Simulation summary

With r2SCAN, we obtain for K2SrGeCl6 (R3) a unit cell volume (hexagonal axes, 30 atoms) of 919.7 Å³. With SOGGA, we obtain for tetragonal PbZnS2 (No. 123) a unit cell volume of 83.25 Å³ and a number of formula units Z of 1. With r2SCAN, we obtain for monoclinic ZrTa3C3As2 (No. 10) a unit cell volume of 272.9 Å³, a number of formula units Z of 2 and a volume per atom of 15.16 Å³. Calculations on orthorhombic In2AlGaSb3As (No. 38) with LAK yield a unit cell volume (16 atoms) of 512.7 Å³ and a volume per atom of 32.04 Å³. Calculations on orthorhombic RbPbBr3 (rubidium tribromoplumbate) (No. 62) with r²SCAN+rVV10 yield a unit cell volume of 692.4 Å³ and a number of atoms in the cell of 20. Calculations on rhombohedral NbSSe (No. 160) with optB88-vdW yield a unit cell volume (hexagonal axes) of 192.3 Å³ and a number of atoms in the cell of 9. Calculations on trigonal InCdGaF6 (No. 149) with r2SCAN yield a unit cell volume (9 atoms) of 153.5 Å³ and a volume per atom of 17.06 Å³. Calculations on rhombohedral CdHg3Se3Te (No. 160) with PBEsol yield a unit cell volume (hexagonal axes) of 724.8 Å³ and a number of formula units Z of 3.